Calculated properties

Task: estimate the r2SCAN result for ordered Hf0.75Zr0.25O2 (#1).
Answer: mean electronic relative permittivity 4.787 and long-wavelength refractive index (mean over directions) 2.188